First-principles data

Q: What does DFT (PBE) give for NbInPb$_2$O$_6$ (Amm2)?
A: The calculated smallest direct gap is 2.668 eV.

Q: What does DFT (PBEsol) give for Ba3CdF8 (Pm-3m)?
A: The mean electronic relative permittivity is 2.532, the long-wavelength refractive index (mean over directions) is 1.591 and the birefringence (extraordinary less ordinary index) is 0.000.

Task: estimate the r2SCAN+U result for CsAgMnF6 (F-43m).
Answer: density 4.36 g/cm³

Task: estimate the r2SCAN meta-GGA result for HgSrS$_2$ (R$\bar{3}$m).
Answer: calculated least direct gap 3.04 eV

Q: What does PBEsol+DMFT at 600 K with J = 0.6 eV, paramagnetic give for CoSrN (Cmcm) (j: 0.6, double counting: following, kelvin: 600)?
A: The paramagnet's gap by DMFT is 0.0 eV, the mass enhancement by DMFT is 2.8, the electronic heat capacity coefficient γ by DMFT, per formula unit is 23.4 mJ/(mol K²), the paramagnet's largest lasting local moment along one axis by DMFT is 0.9 μB and the largest instantaneous local moment along one axis by DMFT is 1.59 μB.

Task: estimate the HSE06 hybrid DFT result for beta-quartz-type FePO$_4$ (remark: not the ground state).
Answer: net magnetic moment 0.83 μB/atom

Q: What does r2SCAN+rVV10 give for rock-salt ScP (Fm-3m)?
A: The density is 3.38 g/cm³, the energy above competing phases is -273 meV/atom, the cohesive energy is 5.59 eV/atom and the states at Fermi level is 0.10 per eV per atom.
As measured, it has a density of 3.365 g/cm³ (NaCl type, powder, x-ray density) and a cohesive energy of 1062 kJ/mol (heats of formation).

Q: What does r2SCAN+rVV10 give for Si$_4$C$_{12}$ClF$_{15}$ (P1)?
A: The density is 2.22 g/cm³ and the cohesive energy is 5.99 eV/atom.